DFT results

Task: estimate the r2SCAN result for monoclinic EuGeP2O8 in C2/m.
Answer: NN P–O separation 1.51 Å, NN Ge–O separation 1.83 Å and NN Eu–O separation 2.60 Å

Q: What does r2SCAN+U give for rhombohedral CrAuF6 in R-3 (temp. 300 K)?
A: The phononic part of the thermal conductivity is 8.7 W/m·K, the isotopically pure κph is 8.7 W/m·K, the lattice thermal conductivity κL for 100 nm grains is 5.6 W/m·K, the phonon thermal diffusivity is 3.1 mm²/s, the volumetric specific heat at constant volume is 2.78 MJ/(m³ K) and the anharmonic phonon linewidth as a percentage of phonon frequency (weighted by heat capacity) is 3.0.

Q: What does LDA give for tetragonal Sc2CuLiTe4 in I-42m?
A: The wavenumber of the lowest-lying optical phonon at the Brillouin zone centre (negative if imaginary) is 33.88 cm⁻¹.

Task: estimate the HSE06 result for monoclinic UGaCl5 in C2/c.
Answer: largest unsigned sphere-projected magnetic moment among uranium sites 1.86 μ_B

Task: estimate the r2SCAN result for orthorhombic In2ZnBa5 in Pbam.
Answer: modulus of the indium nuclear quadrupole coupling e²Qq/h 138 MHz and max. NQR freq. (In) 21.5 MHz

Task: estimate the r2SCAN result for orthorhombic NbTa in Cmmm.
Answer: bare Drude plasma energy 8.67 eV, minimum unscreened ħω_p over polarizations 8.56 eV, lowest bulk plasmon energy 10.06 eV, localised surface plasmon Q factor (−ε1/ε2) for 633 nm light 0.24, solar-weighted absorptance of an optically thick sample 32 % and T_vis of a 10 nm film 33 %

Q: What does r2SCAN give for trigonal TlCd3Zr3LiB4 in P3m1?
A: The net magnetic moment μ is 0.00 Bohr magnetons per atom.

Task: estimate the r2SCAN result for cubic Zn3Fe in Pm-3m (remark: metallic, and in good metals electrons carry most of the heat).
Answer: bulk/shear modulus ratio 2.08, P-wave velocity VP 4.95 km/s, shear wave velocity 2.68 km/s, vm 2.99 km/s, θ_Debye 378 K and minimum lattice contribution to the thermal conductivity 1.0 W/m·K

Task: estimate the HSE06 + spin-orbit coupling result for tetragonal AlCo2Ta2Sb in I-42d.
Answer: intrinsic Seebeck coefficient at 900 K with DOS scattering -214 μV/K

Task: estimate the r2SCAN with HSE06 band edges result for Li on Ca's site in BaCaO2 in Pnma (in the growth that favours it most) (remark: further charges may be stable).
Answer: midgap formation energy -0.28 eV

Task: estimate the r2SCAN result for tetragonal europium(II) molybdate (EuMoO4) in I41/a.
Answer: volume 13.9 Å3/atom

Task: estimate the PET-OMAD-S (machine-learned potential) result for trigonal Ti5HfC3 in P31m.
Answer: wavenumber of the lowest-lying optical phonon at the Brillouin zone centre (negative if imaginary) 172.8 cm⁻¹

Task: estimate the r2SCAN result for tetragonal Nb2Ti3 in I4/mmm.
Answer: elastic constant C11 142 GPa, elastic constant C12 105 GPa, elastic constant C13 101 GPa, elastic constant C33 138 GPa, elastic constant C44 14.3 GPa and elastic constant C66 34.7 GPa

Q: What does r2SCAN+U give for Y3VO6 in Cmc21?
A: The density is 5.13 g/cm^3 and the energy above the lowest-energy combination of other phases is 70 meV atom⁻¹.

Q: What does r2SCAN give for Sr8PtSi2O14 in C2?
A: The density-of-states mass of conduction electrons is 7.0 m_e, the Nc at 300 K is 4.6e+20 cm^-3, the energy distance from the lowest conduction band to the next is 0.61 eV, the hole effective mass is 5.4 m_e, the density of states effective mass of holes is 10 m_e and the hole effective density of states (Nv) at 300 K is 8.2e+20 cm^-3.

Task: estimate the r2SCAN result for CsRbAgF4 in Cmcm.
Answer: density of states at the Fermi energy 0.092 per eV per atom

Task: estimate the r2SCAN result for rhombohedral MgRb4F6 in R-3c.
Answer: hydrostatic pressure coefficient of the energy gap 146 meV/GPa, calculated bandgap volume deformation potential αV -4.52 eV, calculated direct band gap deformation potential ∂Eg,dir/∂ln V -4.52 eV and bulk modulus of elasticity 30.9 GPa

Q: What does HSE06 give for the (110) surface of Hf2PdAu3 in P4mm (9.9 Å film)?
A: The calculated band-gap energy is 0.00 eV.

Task: estimate the r2SCAN result for trigonal Ga2Mn4CN in P-3m1.
Answer: electric field gradient Vzz at N 1.90 ×10²¹ V/m², quadrupole asymmetry parameter for nitrogen 0.00, modulus of the nitrogen nuclear quadrupole coupling e²Qq/h 0.940 MHz and max. NQR freq. (N) 0.705 MHz

Task: estimate the r2SCAN+rVV10 result for triclinic AlGaH4S2BrCl5 in P1.
Answer: volume 21.3 Å3/atom

Q: What does r2SCAN give for cubic GaFeV2 in F-43m?
A: The number of electrons in occupied 3d states per V atom is 4.0, the normalized first moment of the occupied V 3d projected density of states about EF is -1.76 eV, the number of electrons in occupied 3d states per Fe atom is 6.8, the normalized first moment of the occupied Fe 3d projected density of states about EF is -2.41 eV, the number of electrons in occupied 4s states per Ga atom is 1.2 and the normalized first moment of the occupied Ga 4s projected density of states about EF is -7.57 eV.

Q: What does r2SCAN+rVV10 give for tetragonal Yb2KCsP2 in P4mm?
A: The mean on-site force constant Φii of Cs is 28 N/m, the mean on-site force constant Φii of K is 16 N/m, the mean on-site force constant Φii of Yb is 92 N/m and the mean on-site force constant Φii of P is 78 N/m.

Task: estimate the r2SCAN+rVV10 result for tetragonal CoLaB in P4/nmm.
Answer: imaginary dielectric function ε2 (interband only) at 3 eV 9.7 and imaginary dielectric function ε2 (interband only) at 5 eV 5.4

Q: What does PBEsol give for Ba2TiTaO6 in Fm-3m (at 3 GPa)?
A: The electronic DOS in a window of about ±0.2 eV centered on the Fermi energy is 0.202 states/eV per atom.

In the lab, Na2Co(SO4)2·4H2O (P21/c) shows a refractive index of 1.509 (at 589 nm, least principal value).
Task: estimate the r2SCAN+U shifted to the HSE06 gap result for Na2Co(SO4)2·4H2O in P21/c.
Answer: index of refraction at 589 nm for light polarized 28° from the c-axis 1.54, refractive index at 589 nm in a direction 38° from the a axis 1.55 and nb(589 nm) 1.56

Q: What does r2SCAN give for triclinic KFrH4 in P1?
A: The calculated band-gap energy is 3.21 eV.

Task: estimate the r2SCAN result for tetragonal Ru4ScB4 in I41/acd.
Answer: maximum ρλ over the transport axes 23.4 ×10⁻¹⁶ Ω m²

Task: estimate the r2SCAN+rVV10 result for triclinic C14H20CoCuN4O12 in P-1.
Answer: net magnetic moment μ 0.04 Bohr magnetons per atom

Q: What does r2SCAN+rVV10 give for monoclinic PdBa2P2 in C2/m (remark: metallic, and in good metals electrons carry most of the heat)?
A: The bulk/shear modulus ratio is 1.97, the P-wave velocity VP is 4.19 km/s, the shear wave velocity is 2.31 km/s, the vm is 2.57 km/s, the θ_Debye is 257 K and the minimum lattice contribution to the thermal conductivity is 0.55 W/m·K.

Q: What does r2SCAN+rVV10 give for monoclinic TiScTe4 in P2/m?
A: The modulus of the titanium nuclear quadrupole coupling e²Qq/h is 9.59 MHz and the max. NQR freq. (Ti) is 2.04 MHz.

Q: What does r2SCAN give for a gamma-lithium tetrathiophosphate(010) slab (Li2S2-terminated, with PS beneath)?
A: The surface formation energy is 0.27 J/m².

Task: estimate the r2SCAN with HSE06 band edges result for the strontium vacancy in orthorhombic ZnCaSrP2 in Cmc21.
Answer: (0/2-) level relative to the valence band maximum 0.20 eV and (0/2-) level's depth below the conduction band minimum 0.81 eV